First-principles data

Mg3Ga (Pm-3m, cubic)
functional: r²SCAN
cell volume per atom: 20.0 Å³/atom

beta-Zr (Im-3m)
functional: r²SCAN
CIELAB lightness L*: 74
redness (a*): 9
b* (CIELAB color): 4
CIELAB chroma C*: 10

BaZn(CO3)2 (R-3), (10-14) surface, ending in O over O and CO, from the bulk band edges
functional: HSE
surface ionization potential (IP): 7.26 eV

Na4BrCl3 (Pm-3m)
functional: r²SCAN
electron DOS mass m_de: 0.39 m₀
conduction-band effective DOS at 300 K: 6e+18 cm⁻³
energy of the next conduction band above the lowest one: 2.20 eV
hole mass: 2.9 m₀
density-of-states mass m_d* for holes: 6.9 m₀
VB effective density of states at 300 K: 4.5e+20 cm⁻³

Na2AsH (I4mm, tetragonal)
functional: r²SCAN
B_0: 21 GPa

FeSi3 (Cmmm)
functional: r²SCAN
ΔE_f: -0.12 eV/atom

CaCoZnGa2 (P4/mmm, tetragonal)
functional: r2SCAN + spin-orbit coupling
magnetocrystalline anisotropy (MCA): 0.093 meV per magnetic atom
spin contribution to the magnetization: 0.14 T

AgBa2TlI6 (R3, rhombohedral)
functional: HSE06+BSE
E_B of the lowest-lying direct exciton: 0.962 eV
refractive index at λ = 589 nm from the Bethe–Salpeter equation: 2.308